monoclinic Li2SiSe3 in Cc | PET-OMat-S (machine-learned potential) | cell volume V 562.1 Å³ | number of formula units Z 4 | volume per atom 23.42 Å³
monoclinic Rb2Pt4SeS5 in Cm | DFT (r2SCAN) | cell volume V 596.8 Å³ | number of formula units Z 2 | volume per atom 24.87 Å³
monoclinic MgCdW2O8 in P2 | DFT (PBE) | cell volume V 146.6 Å³ | number of formula units Z 1
hexagonal PdBi in P6_3/mmc | DFT (r2SCAN) | cell volume V (Z = 2) 90.68 Å³
Sn7Si in P3m1 | DFT (r2SCAN) | cell volume V 265.9 Å³ | number of formula units Z 1
monoclinic AuNpO2(TeO3)2 in C2/m | r2SCAN+rVV10 | cell volume V 378.0 Å³ | number of atoms in the cell 24 | volume per atom 15.75 Å³
CsCl-type RhIn in Pm-3m | PET-OMAD-S (machine-learned potential) | cell volume V 32.41 Å³ | number of formula units Z 1
tetragonal CaMgGa3 in I-4m2 | DFT (PBEsol) | cell volume V (10 atoms) 203.4 Å³ | volume per atom 20.34 Å³
monoclinic PdPt2Cl6 in C2/m | r2SCAN+rVV10 | cell volume V 416.0 Å³ | number of atoms in the cell 18 | volume per atom 23.11 Å³
InGaAlP3 in P3m1 | DFT (PBEsol) | cell volume V 131.5 Å³ | number of formula units Z 1
ScInGa2N4 in Cm | PET-OMat-S (machine-learned potential) | cell volume V 179.5 Å³ | number of atoms in the cell 16
K2PdCl2F4 in I4/mmm | DFT (r2SCAN) | cell volume V (Z = 2) 338.9 Å³